Y3O2F5 (Pnma, No. 62), temperature: 300 K
functional: r2SCAN
cutoff frequency for 50% of the phonon heat transport: 68 cm⁻¹
cutoff frequency for 90% of the phonon heat transport: 183 cm⁻¹

ordered Mg0.5Cd0.5Te (Amm2, No. 38)
functional: r2SCAN+rVV10
isochoric specific heat capacity (298 K): 0.244 kJ/(kg K)

C12H24B2F8GdNa5O21 (R32)
functional: HSE06
calculated E_g^dir: 6.99 eV

MgFeRh (P4/nmm, No. 129)
functional: r2SCAN
Re ε_r at 633 nm wavelength: 0.13
imaginary dielectric function ε_2(633 nm): 26